crystal	space group	functional	remark	net moment [μB/atom]
Li2Ti2CO2	P-3m1	DFT (r2SCAN)	-	0.00
TiAg2Br6	C2/m, No. 12	rev-vdW-DF2	-	0.00
TlPd2Li3	P-62m, No. 189	DFT (r2SCAN)	-	0.00
SnNi2Ca	R-3m, No. 166	DFT (r2SCAN)	-	0.00
Ba2HfS4	I4/mmm	r2SCAN+rVV10	-	0.00
marcasite-type RuP2	Pnnm	DFT-PBE	-	0.00
ZrP2 (zirconium diphosphide)	Pnma, No. 62	DFT (LDA)	-	0.00
CoBaH7	Imm2, No. 44	DFT (r2SCAN)	-	0.00
PtYGe	Pnma, No. 62	DFT (r2SCAN)	-	0.00
chalcopyrite CdGeP2	I-42d	r2SCAN+rVV10	-	0.00
BiZr2	I4/mmm, No. 139	DFT-PBE	-	0.00
InRbTe2	I4/mcm, No. 140	r2SCAN+rVV10	-	0.00
KZn4SnAs2	P4/mmm	DFT-PBEsol	-	0.00
Pt2LaSrSb2	P-6m2, No. 187	DFT-PBEsol	-	0.00
Mn3Li2O2F4	P-4m2, No. 115	r2SCAN+U	the magnetic order is undecided	0.45
elpasolite Cs2KAlF6	Fm-3m	hybrid DFT (HSE06)	-	0.00
Ti3GeC2 MAX phase	-	DFT (r2SCAN)	-	0.00
Pt2AcBaSb2	P-3m1, No. 164	DFT-PBEsol	-	0.00
CdGeAsP	I212121	DFT (r2SCAN)	-	0.00
CaMg2Ag	Pnma	DFT (r2SCAN)	-	0.00
NaRbGeF6	F-43m, No. 216	r2SCAN+rVV10	-	0.00
BeNiSi	F-43m, No. 216	DFT-PBE	-	0.00
ZnCoGe	F-43m, No. 216	DFT (r2SCAN)	-	0.00
AlRbSi2O6	P21, No. 4	DFT (r2SCAN)	-	0.00